{"compound": "ScTaBi", "space_group": "I4/mmm", "method": "PET-OMAD-S (machine-learned potential)", "elastic stiffness c44 [GPa]": 31.28, "Poisson's ratio (Hill)": 0.315, "longitudinal sound speed in the polycrystalline material [km s⁻¹]": 3.737, "shear sound speed (polycrystalline) [km s⁻¹]": 1.944, "elastic Debye temperature θD [K]": 232.7}